TiIr3Zn2 intermetallic (space group Cmmm, #65) by r²SCAN => energy above hull (E_hull) 7 meV atom⁻¹, cohesion energy 5.46 eV/atom, D(EF) 0.18 per eV per atom, band value of the electronic specific heat coefficient 2.52 mJ/(mol K²), density ρ 15.06 g cm⁻³, formation energy with SOC -0.601 eV/atom
EuBiSb (europium bismuth antimonide) (space group Cmcm, #63) by r2SCAN+rVV10 => energy above hull (E_hull) 0.0 meV atom⁻¹, cohesion energy 3.40 eV/atom, D(EF) 0.43 per eV per atom, band value of the electronic specific heat coefficient 3.03 mJ/(mol K²), density ρ 8.93 g cm⁻³, formation energy with SOC -0.829 eV/atom
LaYB12 (lanthanum yttrium boride) (space group P4/mmm, #123) by r²SCAN => energy above hull (E_hull) 8 meV atom⁻¹, cohesion energy 6.43 eV/atom, D(EF) 0.11 per eV per atom, band value of the electronic specific heat coefficient 3.6 mJ/(mol K²), density ρ 4.24 g cm⁻³
Sc11Rh4Ga9 intermetallic (space group Cmmm, #65) by r²SCAN => energy above hull (E_hull) 23 meV atom⁻¹, cohesion energy 4.62 eV/atom, D(EF) 0.50 per eV per atom, band value of the electronic specific heat coefficient 28.1 mJ/(mol K²), density ρ 5.83 g cm⁻³
Zr3FeC (zirconium iron carbide) (space group Cmcm, #63) by r²SCAN => energy above hull (E_hull) 115 meV atom⁻¹, cohesion energy 6.26 eV/atom, D(EF) 0.67 per eV per atom, band value of the electronic specific heat coefficient 7.90 mJ/(mol K²), density ρ 6.58 g cm⁻³
Mn3As2 (manganese arsenide) (space group Cmc21, #36) by r²SCAN => energy above hull (E_hull) 29 meV atom⁻¹, cohesion energy 3.49 eV/atom, D(EF) 0.22 per eV per atom, band value of the electronic specific heat coefficient 2.55 mJ/(mol K²), density ρ 6.09 g cm⁻³
Ni7Ge4 (nickel germanide) (space group P-6m2, #187) by r²SCAN => energy above hull (E_hull) 46 meV atom⁻¹, cohesion energy 4.59 eV/atom, D(EF) 0.63 per eV per atom, band value of the electronic specific heat coefficient 16.4 mJ/(mol K²), density ρ 8.74 g cm⁻³
VMo7 (space group P4/mmm) by r²SCAN => energy above hull (E_hull) 1 meV atom⁻¹, cohesion energy 5.57 eV/atom, D(EF) 0.48 per eV per atom, band value of the electronic specific heat coefficient 8.96 mJ/(mol K²), density ρ 9.78 g cm⁻³
Ca3Sn4 intermetallic (space group Immm, #71) by r²SCAN => energy above hull (E_hull) 98 meV atom⁻¹, cohesion energy 3.32 eV/atom, D(EF) 0.38 per eV per atom, band value of the electronic specific heat coefficient 6.37 mJ/(mol K²), density ρ 4.61 g cm⁻³, formation energy with SOC -0.567 eV/atom
TiPdAuZn intermetallic (space group F-43m, #216) by r²SCAN => energy above hull (E_hull) 56 meV atom⁻¹, cohesion energy 3.90 eV/atom, D(EF) 0.74 per eV per atom, band value of the electronic specific heat coefficient 6.96 mJ/(mol K²), density ρ 11.19 g cm⁻³, formation energy with SOC -0.498 eV/atom
TaVFe intermetallic (space group Imma, #74) by r²SCAN => energy above hull (E_hull) 20 meV atom⁻¹, cohesion energy 5.89 eV/atom, D(EF) 0.81 per eV per atom, band value of the electronic specific heat coefficient 5.73 mJ/(mol K²), density ρ 11.34 g cm⁻³, formation energy with SOC -0.127 eV/atom
Y2Pt4In3Sn intermetallic (space group P-4m2, #115) by r²SCAN => energy above hull (E_hull) 176 meV atom⁻¹, cohesion energy 4.93 eV/atom, D(EF) 0.33 per eV per atom, band value of the electronic specific heat coefficient 7.7 mJ/(mol K²), density ρ 11.03 g cm⁻³, formation energy with SOC -0.769 eV/atom
Sr3Mg2Ag4 intermetallic (space group C2/m, #12) by r²SCAN => energy above hull (E_hull) 14 meV atom⁻¹, cohesion energy 2.49 eV/atom, D(EF) 0.54 per eV per atom, band value of the electronic specific heat coefficient 11.34 mJ/(mol K²), density ρ 4.89 g cm⁻³
La6CoRu intermetallic (space group R-3, #148) by r²SCAN => energy above hull (E_hull) 79 meV atom⁻¹, cohesion energy 4.42 eV/atom, D(EF) 0.89 per eV per atom, band value of the electronic specific heat coefficient 16.72 mJ/(mol K²), density ρ 6.12 g cm⁻³
copper dialuminide (CuAl2) (space group Pnma, #62) by r²SCAN => energy above hull (E_hull) 115 meV atom⁻¹, cohesion energy 3.79 eV/atom, D(EF) 0.27 per eV per atom, band value of the electronic specific heat coefficient 1.92 mJ/(mol K²), density ρ 4.46 g cm⁻³; vs lab value: CuAl2 (θ, I4/mcm): density 4.36 g/cm³
Ta3Rh2Ir intermetallic (space group P4/mmm, #123) by r²SCAN => energy above hull (E_hull) 53 meV atom⁻¹, cohesion energy 7.53 eV/atom, D(EF) 0.71 per eV per atom, band value of the electronic specific heat coefficient 10.08 mJ/(mol K²), density ρ 16.6 g cm⁻³, formation energy with SOC -0.556 eV/atom
ScNbCu intermetallic (space group P4/nmm, #129) by r²SCAN => energy above hull (E_hull) 118 meV atom⁻¹, cohesion energy 4.85 eV/atom, D(EF) 0.71 per eV per atom, band value of the electronic specific heat coefficient 5.04 mJ/(mol K²), density ρ 6.39 g cm⁻³
ZrTaAl2 intermetallic (space group Pnma, #62) by r²SCAN => energy above hull (E_hull) 113 meV atom⁻¹, cohesion energy 5.57 eV/atom, D(EF) 0.41 per eV per atom, band value of the electronic specific heat coefficient 3.84 mJ/(mol K²), density ρ 7.41 g cm⁻³, formation energy with SOC -0.365 eV/atom
Ca2Au3Zn intermetallic (space group Pmm2, #25) by r²SCAN => energy above hull (E_hull) 23 meV atom⁻¹, cohesion energy 3.36 eV/atom, D(EF) 0.46 per eV per atom, band value of the electronic specific heat coefficient 6.42 mJ/(mol K²), density ρ 9.13 g cm⁻³, formation energy with SOC -0.708 eV/atom
Y4AgGa12 intermetallic (space group Im-3m, #229) by r²SCAN => energy above hull (E_hull) 14 meV atom⁻¹, cohesion energy 3.68 eV/atom, D(EF) 0.34 per eV per atom, band value of the electronic specific heat coefficient 13.6 mJ/(mol K²), density ρ 6.69 g cm⁻³
MgHfNiPt intermetallic (space group F-43m, #216) by r²SCAN => energy above hull (E_hull) 64 meV atom⁻¹, cohesion energy 5.32 eV/atom, D(EF) 0.46 per eV per atom, band value of the electronic specific heat coefficient 4.32 mJ/(mol K²), density ρ 11.91 g cm⁻³, formation energy with SOC -0.713 eV/atom
RbMnCoAs2 (space group I-4m2) by r²SCAN => energy above hull (E_hull) 19 meV atom⁻¹, cohesion energy 3.36 eV/atom, D(EF) 0.28 per eV per atom, band value of the electronic specific heat coefficient 3.30 mJ/(mol K²), density ρ 5.11 g cm⁻³
Ba4AsBr3 (space group Cmmm) by r2SCAN+rVV10 => energy above hull (E_hull) 19 meV atom⁻¹, cohesion energy 3.95 eV/atom, D(EF) 0.44 per eV per atom, band value of the electronic specific heat coefficient 8.32 mJ/(mol K²), density ρ 4.97 g cm⁻³
VNiRhIr intermetallic (space group Pmmm, #47) by r²SCAN => energy above hull (E_hull) 19 meV atom⁻¹, cohesion energy 5.85 eV/atom, D(EF) 0.61 per eV per atom, band value of the electronic specific heat coefficient 5.80 mJ/(mol K²), density ρ 13.1 g cm⁻³, formation energy with SOC -0.383 eV/atom
Nb2VAlB8 (niobium vanadium aluminum boride) (space group P6/mmm, #191) by r²SCAN => energy above hull (E_hull) 33 meV atom⁻¹, cohesion energy 6.46 eV/atom, D(EF) 0.29 per eV per atom, band value of the electronic specific heat coefficient 8.0 mJ/(mol K²), density ρ 5.57 g cm⁻³
Sm2Rh3Ge5 (samarium rhodium germanide) (space group Ibam, #72) by r²SCAN => energy above hull (E_hull) 0.0 meV atom⁻¹, D(EF) 0.43 per eV per atom, band value of the electronic specific heat coefficient 10.1 mJ/(mol K²), density ρ 8.95 g cm⁻³, net magnetic moment excluding 4f moments 0.00 μB per formula unit
ZnSn (space group P63/mmc) by r²SCAN => energy above hull (E_hull) 110 meV atom⁻¹, cohesion energy 2.26 eV/atom, D(EF) 0.37 per eV per atom, band value of the electronic specific heat coefficient 1.76 mJ/(mol K²), density ρ 7.02 g cm⁻³, formation energy with SOC 0.112 eV/atom
Cu3Sn intermetallic (space group R-3m, #166) by r²SCAN => energy above hull (E_hull) 89 meV atom⁻¹, cohesion energy 3.65 eV/atom, D(EF) 0.26 per eV per atom, band value of the electronic specific heat coefficient 2.44 mJ/(mol K²), density ρ 8.86 g cm⁻³, formation energy with SOC 0.092 eV/atom; vs lab value: Cu3Sn (orthorhombic Cu3Ti type, Pmmn): density 8.9 g/cm³; Cu3Sn (phase not stated): formation enthalpy -8 kcal/mol
CuAg2SbSe4 (space group I-42m, #121) by r2SCAN+rVV10 => energy above hull (E_hull) 58 meV atom⁻¹, cohesion energy 3.14 eV/atom, D(EF) 0.12 per eV per atom, band value of the electronic specific heat coefficient 2.32 mJ/(mol K²), density ρ 5.88 g cm⁻³, formation energy with SOC -0.130 eV/atom
Hf4GePN2 (space group P-6m2, #187) by r²SCAN => energy above hull (E_hull) 124 meV atom⁻¹, cohesion energy 6.65 eV/atom, D(EF) 0.24 per eV per atom, band value of the electronic specific heat coefficient 4.40 mJ/(mol K²), density ρ 11.77 g cm⁻³, formation energy with SOC -1.365 eV/atom
YIr2Ge2 (yttrium iridium germanide) (space group P4/nmm, #129) by r²SCAN => energy above hull (E_hull) 8 meV atom⁻¹, cohesion energy 6.06 eV/atom, D(EF) 0.45 per eV per atom, band value of the electronic specific heat coefficient 5.30 mJ/(mol K²), density ρ 11.59 g cm⁻³, formation energy with SOC -0.822 eV/atom
Hf5Ti2In5 intermetallic (space group C2/m, #12) by r²SCAN => energy above hull (E_hull) 51 meV atom⁻¹, cohesion energy 4.63 eV/atom, D(EF) 0.48 per eV per atom, band value of the electronic specific heat coefficient 13.6 mJ/(mol K²), density ρ 10.27 g cm⁻³, formation energy with SOC -0.199 eV/atom